formula, symmetry, functional, result
Ba2TiFeO6, P4/mmm, PET-OMat-S (machine-learned potential), volume of the conventional unit cell (Z = 1) 131.6 Å³
Cu₂BiInSe₄, #121, DFT (r2SCAN), volume of the conventional unit cell (16 atoms) 419.5 Å³
Bi₂Ge₃O₉, #176, AM05, volume of the conventional unit cell 427.8 Å³; number of atoms in the cell 28; volume per atom 15.28 Å³
Na₂Sc₂USe₆, #12, r2SCAN+rVV10, volume of the conventional unit cell 563.0 Å³; number of atoms in the cell 22
YTaGe, #129, DFT (r2SCAN), volume of the conventional unit cell (Z = 2) 126.4 Å³
low-temperature tetragonal (LTT) Nd₂NiO₄, -, r2SCAN+U, volume of the conventional unit cell 368.5 Å³; number of atoms in the cell 28
AgZn₅, #189, BEEF-vdW, volume of the conventional unit cell (6 atoms) 94.95 Å³
Pd3In, Immm, r2SCAN-L, volume of the conventional unit cell (8 atoms) 130.9 Å³; volume per atom 16.36 Å³
Mn₂Co₅, #166, SevenNet-0 (machine-learned potential), "volume of the conventional unit cell (hexagonal axes, Z = 3) 226.8 Å³"
Li₂GaInO₄, #12, DFT (r2SCAN), volume of the conventional unit cell 158.8 Å³; number of formula units Z 2
LiSr₂PtO₆, #14, DFT (r2SCAN), volume of the conventional unit cell 244.2 Å³; number of atoms in the cell 20
Y₃Ga₂SnGe, #8, DFT (r2SCAN), volume of the conventional unit cell 327.9 Å³; number of atoms in the cell 14